According to HSEsol, monoclinic W₂AlCuO₈ (C2/c, No. 15) has a unit cell volume (Z = 4) of 493.4 Å³ and a volume per atom of 10.28 Å³.
At the HSE06 hybrid DFT level, orthorhombic AgPt₂Pd₂Ba (Imm2, No. 44) shows a unit cell volume (12 atoms) of 233.7 Å³ and a volume per atom of 19.47 Å³.
According to r2SCAN meta-GGA, orthorhombic In₄AgCuSb₂Se₄ (C222, No. 21) has a volume of the unit cell of 699.3 Å³ and a number of atoms in the cell of 24.
According to PET-OMAD-S (machine-learned potential), monoclinic Mo₂W (C2/m, No. 12) has a unit cell volume of 185.5 Å³ and a number of formula units Z of 4.
At the DFT (PBEsol) level, tetragonal Li₂BaSiO₄ (lithium barium orthosilicate) (I-42m, No. 121) shows a cell volume (16 atoms) of 194.8 Å³.
According to r2SCAN meta-GGA, orthorhombic Ga₃Sr₂Ge (Pmm2, No. 25) has a unit cell volume of 151.2 Å³ and a number of formula units Z of 1.
At the r2SCAN meta-GGA level, orthorhombic Ni₃Sr₄O₁₀ (Pbca, No. 61) shows a unit cell volume (Z = 4) of 831.6 Å³ and a volume per atom of 12.23 Å³.
At the HISS level, CsKTl2Pb2 (P4mm) shows a unit cell volume (6 atoms) of 238.8 Å³.
According to DFT (PBEsol), orthorhombic PtV₂ (Fmmm, No. 69) has a cell volume V of 164.6 Å³, a number of atoms in the cell of 12 and a volume per atom of 13.72 Å³.
At the HSE06 hybrid DFT level, corundum-type Nb₂Mg₄O₉ shows a volume of the conventional unit cell of 320.9 Å³ and a number of formula units Z of 2.
At the HSE06 hybrid DFT level, NaHgSbO4 (I-4) (remark: doubtful: it relaxed to a cell whose proportions differ from the given one's by over 8%) shows a conventional cell volume (14 atoms) of 266.0 Å³ and a volume per atom of 19.00 Å³.
At the DFT (PBEsol) level, trigonal Ga₃Sr₃Si₂SbO₁₄ (P321, No. 150) shows a unit-cell volume (Z = 1) of 301.9 Å³.
According to r2SCAN+U, triclinic Zn₂Cr₅P₆O₂₄ (P-1, No. 2) has a volume of the conventional unit cell of 403.7 Å³ and a number of formula units Z of 1.
According to r2SCAN meta-GGA, trigonal Hf₂NdN₃ (P-3m1, No. 164) has a unit-cell volume (Z = 1) of 78.60 Å³.
According to r2SCAN+rVV10, monoclinic RuCrO₅ (P2₁/c, No. 14) has a unit cell volume of 281.1 Å³ and a number of atoms in the cell of 28.
At the PET-OMat-S (machine-learned potential) level, SbTe2 (C2/m) shows a conventional cell volume (Z = 4) of 405.5 Å³ and a volume per atom of 33.79 Å³.